First-principles data

Q: What does DFT-r2SCAN give for Ni3Pd2AuSe8 (R3m)?
A: The average volume of nickel atoms by Bader partitioning is 10.8 Å³, the average volume of palladium atoms by Bader partitioning is 19.0 Å³, the average volume of gold atoms by Bader partitioning is 25.2 Å³ and the average volume of selenium atoms by Bader partitioning is 22.6 Å³.

Task: estimate the DFT-r2SCAN result for ordered Sc0.5In0.25Ga0.25N (C2/m).
Answer: V/N 11 Å3/atom

Task: estimate the r2SCAN+rVV10 result for the 121Sb Mössbauer parameters of Ba2GeSb4S10 (P4_2/mbc).
Answer: average Mössbauer isomer shift (IS) referenced to InSb -5.23 mm/s

Q: What does r2SCAN+rVV10 give for BaGeP (P21/m)?
A: The ⟨q_Bader⟩(Ba) is 1.36 e, the ⟨q_Bader⟩(Ge) is -0.13 e and the ⟨q_Bader⟩(P) is -1.24 e.